formula & space group & functional & formation energy [eV per atom] & expt. \\
\hline
orthorhombic KVO3 (potassium vanadium oxide) & Pbcm & RPBE & -2.28 & formation enthalpy -1170 kJ/mol (orthorhombic) \\
HfZrRhCu & Amm2 & r²SCAN & -0.52 & - \\
cubic Na3PaF8 (sodium protactinium fluoride) & Pm-3m & r²SCAN & -3.61 & - \\
orthorhombic Ca-Mg-Pt-Sn compound CaMgPtSn & Cmc2_1 & r²SCAN & -0.86 & - \\
rhombohedral CaHfGe2 (calcium hafnium germanide) & R-3m & r²SCAN & -0.47 & - \\
AgCu4NiSn2 & Pmm2 & PET-OMat-S (machine-learned potential) & 0.00 & - \\
Pd2SnS3 & P-3m1 & r²SCAN & -0.38 & - \\
rhombohedral Ba-Au compound Ba3Au2 & R-3c & r²SCAN & -0.65 & - \\
RbTeS3 & P-1 & r²SCAN+rVV10 & -0.52 & - \\
orthorhombic Au-Co-Ga compound Au4CoGa & Cmmm & r²SCAN+rVV10 & 0.00 & - \\
hexagonal Zr6PtSe2 (zirconium platinum selenide) & P-62m & r²SCAN & -0.94 & - \\
orthorhombic TaCoSi (tantalum cobalt silicide) & Pnma & PET-OMat-S (machine-learned potential) & -0.71 & - \\